At the HSE06 + spin-orbit coupling level, electrons as charge carriers in monoclinic B$_{8}$O (Cm) shows a thermopower at 300 K for a doping level of 1e+18 cm⁻³ of -590 μV K⁻¹, a thermopower at 300 K for a doping level of 1e+19 cm⁻³ of -393 μV K⁻¹, a thermopower at 300 K for a doping level of 1e+20 cm⁻³ of -206 μV K⁻¹ and a thermopower at 300 K for a doping level of 1e+21 cm⁻³ of -73 μV K⁻¹.
At the r2SCAN + spin-orbit coupling level, electrons as charge carriers in monoclinic V$_{3}$AlO$_{9}$ (C2/c) (remark: The electrons are so heavy that they may hop rather than move in bands, which the calculation assumes) shows a thermopower at 300 K for a doping level of 1e+18 cm⁻³ of -687 μV K⁻¹, a thermopower at 300 K for a doping level of 1e+19 cm⁻³ of -489 μV K⁻¹, a thermopower at 300 K for a doping level of 1e+20 cm⁻³ of -293 μV K⁻¹ and a thermopower at 300 K for a doping level of 1e+21 cm⁻³ of -111 μV K⁻¹.
At the r2SCAN + spin-orbit coupling level, holes in tetragonal AlAgSe$_{2}$ (P4$_{2}$/m) shows a thermopower at 300 K for a doping level of 1e+18 cm⁻³ of 519 μV K⁻¹, a thermopower at 300 K for a doping level of 1e+19 cm⁻³ of 323 μV K⁻¹, a thermopower at 300 K for a doping level of 1e+20 cm⁻³ of 144 μV K⁻¹ and a thermopower at 300 K for a doping level of 1e+21 cm⁻³ of 40 μV K⁻¹.
According to r2SCAN + spin-orbit coupling, electrons in Ti9SnO20 (C2/m) has a thermopower at 300 K for a doping level of 1e+18 cm⁻³ of -721 μV K⁻¹, a thermopower at 300 K for a doping level of 1e+19 cm⁻³ of -523 μV K⁻¹, a thermopower at 300 K for a doping level of 1e+20 cm⁻³ of -328 μV K⁻¹ and a thermopower at 300 K for a doping level of 1e+21 cm⁻³ of -147 μV K⁻¹.
At the HSE06 + spin-orbit coupling level, holes in tetragonal ordered Mg$_{0.2}$Hg$_{0.8}$Te (I-4m2) shows a thermopower at 300 K for a doping level of 1e+18 cm⁻³ of 428 μV K⁻¹, a thermopower at 300 K for a doping level of 1e+19 cm⁻³ of 245 μV K⁻¹, a thermopower at 300 K for a doping level of 1e+20 cm⁻³ of 91 μV K⁻¹ and a thermopower at 300 K for a doping level of 1e+21 cm⁻³ of 25 μV K⁻¹.
According to HSE06 + spin-orbit coupling, electrons as charge carriers in tetragonal CdAg$_{2}$GeTe$_{4}$ (I-4) has a thermopower at 300 K for a doping level of 1e+18 cm⁻³ of -193 μV K⁻¹, a thermopower at 300 K for a doping level of 1e+19 cm⁻³ of -104 μV K⁻¹ and a thermopower at 300 K for a doping level of 1e+20 cm⁻³ of -68 μV K⁻¹.
According to HSE06 + spin-orbit coupling, holes in KTlO2 (R-3m) has a thermopower at 300 K for a doping level of 1e+18 cm⁻³ of 741 μV K⁻¹, a thermopower at 300 K for a doping level of 1e+19 cm⁻³ of 544 μV K⁻¹, a thermopower at 300 K for a doping level of 1e+20 cm⁻³ of 356 μV K⁻¹ and a thermopower at 300 K for a doping level of 1e+21 cm⁻³ of 193 μV K⁻¹.
According to r2SCAN + spin-orbit coupling, holes in LiLa2TaO6 (P21/c) has a thermopower at 300 K for a doping level of 1e+18 cm⁻³ of 782 μV K⁻¹, a thermopower at 300 K for a doping level of 1e+19 cm⁻³ of 584 μV K⁻¹, a thermopower at 300 K for a doping level of 1e+20 cm⁻³ of 385 μV K⁻¹ and a thermopower at 300 K for a doping level of 1e+21 cm⁻³ of 188 μV K⁻¹.
According to r2SCAN + spin-orbit coupling, holes in Fe2P-type Pt$_{2}$Ge (remark: The undoped crystal's own electrons and holes change the coefficient by 10 μV/K or more up to 10²¹ per cm³ at 300 K, up to 10²¹ at 600 K and up to 10²¹ at 900 K, and the second set's often at heavier doping and lower temperature too. Those values hang on the overlap, and on giving electrons and holes the same relaxation time. HSE06 gives these bands no gap) has a thermopower at 300 K for a doping level of 1e+18 cm⁻³ of 3 μV K⁻¹, a thermopower at 300 K for a doping level of 1e+19 cm⁻³ of 3 μV K⁻¹, a thermopower at 300 K for a doping level of 1e+20 cm⁻³ of 3 μV K⁻¹ and a thermopower at 300 K for a doping level of 1e+21 cm⁻³ of 3 μV K⁻¹.
At the r2SCAN + spin-orbit coupling level, electrons as charge carriers in orthorhombic BeZnS$_{2}$ (Pmn2$_{1}$) shows a thermopower at 300 K for a doping level of 1e+18 cm⁻³ of -394 μV K⁻¹, a thermopower at 300 K for a doping level of 1e+19 cm⁻³ of -205 μV K⁻¹, a thermopower at 300 K for a doping level of 1e+20 cm⁻³ of -86 μV K⁻¹ and a thermopower at 300 K for a doping level of 1e+21 cm⁻³ of -29 μV K⁻¹.
At the HSE06 + spin-orbit coupling level, holes in MgBeSn2As4 (I-4) shows a thermopower at 300 K for a doping level of 1e+18 cm⁻³ of 422 μV K⁻¹, a thermopower at 300 K for a doping level of 1e+19 cm⁻³ of 244 μV K⁻¹, a thermopower at 300 K for a doping level of 1e+20 cm⁻³ of 107 μV K⁻¹ and a thermopower at 300 K for a doping level of 1e+21 cm⁻³ of 40 μV K⁻¹.
According to HSE06 + spin-orbit coupling, holes in tetragonal Hg$_{2}$Ag$_{2}$BaO$_{4}$ (P4/nbm) has a thermopower at 300 K for a doping level of 1e+18 cm⁻³ of 551 μV K⁻¹, a thermopower at 300 K for a doping level of 1e+19 cm⁻³ of 354 μV K⁻¹, a thermopower at 300 K for a doping level of 1e+20 cm⁻³ of 170 μV K⁻¹ and a thermopower at 300 K for a doping level of 1e+21 cm⁻³ of 52 μV K⁻¹.
At the r2SCAN + spin-orbit coupling level, electrons as charge carriers in cubic BaB$_{6}$ (Pm-3m) (remark: The undoped crystal's own electrons and holes change the coefficient by 10 μV/K or more up to 10¹⁹ per cm³ at 300 K, up to 10²⁰ at 600 K and up to 10²⁰ at 900 K, and the second set's often at heavier doping and lower temperature too. Those values hang on the gap, and on giving electrons and holes the same relaxation time. r2SCAN usually makes a gap too narrow. HSE06 gives these bands a gap of 0.40 eV) shows a thermopower at 300 K for a doping level of 1e+18 cm⁻³ of -5 μV K⁻¹, a thermopower at 300 K for a doping level of 1e+19 cm⁻³ of -85 μV K⁻¹ and a thermopower at 300 K for a doping level of 1e+20 cm⁻³ of -76 μV K⁻¹.
According to HSE06 + spin-orbit coupling, electrons as charge carriers in cubic AlPtTa (F-43m) has a thermopower at 300 K for a doping level of 1e+18 cm⁻³ of -426 μV K⁻¹, a thermopower at 300 K for a doping level of 1e+19 cm⁻³ of -233 μV K⁻¹, a thermopower at 300 K for a doping level of 1e+20 cm⁻³ of -82 μV K⁻¹ and a thermopower at 300 K for a doping level of 1e+21 cm⁻³ of -22 μV K⁻¹.
According to HSE06 + spin-orbit coupling, holes in ullmannite-type IrSbSe has a thermopower at 300 K for a doping level of 1e+18 cm⁻³ of 528 μV K⁻¹, a thermopower at 300 K for a doping level of 1e+19 cm⁻³ of 332 μV K⁻¹, a thermopower at 300 K for a doping level of 1e+20 cm⁻³ of 154 μV K⁻¹ and a thermopower at 300 K for a doping level of 1e+21 cm⁻³ of 54 μV K⁻¹.
According to HSE06 + spin-orbit coupling, holes in triclinic Ga$_{2}$ZnSeS$_{3}$ (P1) has a thermopower at 300 K for a doping level of 1e+18 cm⁻³ of 515 μV K⁻¹, a thermopower at 300 K for a doping level of 1e+19 cm⁻³ of 322 μV K⁻¹, a thermopower at 300 K for a doping level of 1e+20 cm⁻³ of 159 μV K⁻¹ and a thermopower at 300 K for a doping level of 1e+21 cm⁻³ of 75 μV K⁻¹.
According to HSE06 + spin-orbit coupling, electrons as charge carriers in rhombohedral HfZnO$_{3}$ (R-3c) has a thermopower at 300 K for a doping level of 1e+18 cm⁻³ of -378 μV K⁻¹, a thermopower at 300 K for a doping level of 1e+19 cm⁻³ of -190 μV K⁻¹ and a thermopower at 300 K for a doping level of 1e+20 cm⁻³ of -58 μV K⁻¹.
According to r2SCAN + spin-orbit coupling, p-type conduction in tetragonal Cs₂Pb(NO₃)₂Cl₂ (I4₁/amd) has a thermopower at 300 K for a doping level of 1e+18 cm⁻³ of 472 μV K⁻¹, a thermopower at 300 K for a doping level of 1e+19 cm⁻³ of 274 μV K⁻¹ and a thermopower at 300 K for a doping level of 1e+20 cm⁻³ of 86 μV K⁻¹.
At the r2SCAN + spin-orbit coupling level, electrons as charge carriers in monoclinic AsSe$_{2}$ (C2) (remark: The undoped crystal's own electrons and holes change the coefficient by 10 μV/K or more up to 10¹⁸ per cm³ at 900 K, and the second set's often at heavier doping and lower temperature too. Those values hang on the gap, and on giving electrons and holes the same relaxation time. r2SCAN usually makes a gap too narrow. HSE06 gives these bands a gap of 1.72 eV) shows a thermopower at 300 K for a doping level of 1e+18 cm⁻³ of -570 μV K⁻¹, a thermopower at 300 K for a doping level of 1e+19 cm⁻³ of -372 μV K⁻¹, a thermopower at 300 K for a doping level of 1e+20 cm⁻³ of -183 μV K⁻¹ and a thermopower at 300 K for a doping level of 1e+21 cm⁻³ of -62 μV K⁻¹.
At the HSE06 + spin-orbit coupling level, electrons as charge carriers in tetragonal K$_{3}$NbO$_{8}$ (I-42m) shows a thermopower at 300 K for a doping level of 1e+18 cm⁻³ of -613 μV K⁻¹, a thermopower at 300 K for a doping level of 1e+19 cm⁻³ of -415 μV K⁻¹, a thermopower at 300 K for a doping level of 1e+20 cm⁻³ of -224 μV K⁻¹ and a thermopower at 300 K for a doping level of 1e+21 cm⁻³ of -74 μV K⁻¹.
According to r2SCAN + spin-orbit coupling, electrons as charge carriers in rhombohedral ErKO$_{2}$ (R-3m) has a thermopower at 300 K for a doping level of 1e+18 cm⁻³ of -543 μV K⁻¹, a thermopower at 300 K for a doping level of 1e+19 cm⁻³ of -346 μV K⁻¹, a thermopower at 300 K for a doping level of 1e+20 cm⁻³ of -162 μV K⁻¹ and a thermopower at 300 K for a doping level of 1e+21 cm⁻³ of -47 μV K⁻¹.
At the HSE06 hybrid DFT level, electrons as charge carriers in tetragonal Tb$_{2}$Ba$_{3}$O$_{5}$Cl$_{2}$ (I4/mmm) shows a thermopower at 300 K for a doping level of 1e+18 cm⁻³ of -448 μV K⁻¹, a thermopower at 300 K for a doping level of 1e+19 cm⁻³ of -254 μV K⁻¹, a thermopower at 300 K for a doping level of 1e+20 cm⁻³ of -94 μV K⁻¹ and a thermopower at 300 K for a doping level of 1e+21 cm⁻³ of -26 μV K⁻¹.
According to HSE06 + spin-orbit coupling, holes in CaSn2S3 (I4/mmm) has a thermopower at 300 K for a doping level of 1e+18 cm⁻³ of 379 μV K⁻¹, a thermopower at 300 K for a doping level of 1e+19 cm⁻³ of 193 μV K⁻¹ and a thermopower at 300 K for a doping level of 1e+20 cm⁻³ of 62 μV K⁻¹.
According to r2SCAN + spin-orbit coupling, electrons in Ca2NbO3N (Cmc21) has a thermopower at 300 K for a doping level of 1e+18 cm⁻³ of -531 μV K⁻¹, a thermopower at 300 K for a doping level of 1e+19 cm⁻³ of -337 μV K⁻¹, a thermopower at 300 K for a doping level of 1e+20 cm⁻³ of -172 μV K⁻¹ and a thermopower at 300 K for a doping level of 1e+21 cm⁻³ of -68 μV K⁻¹.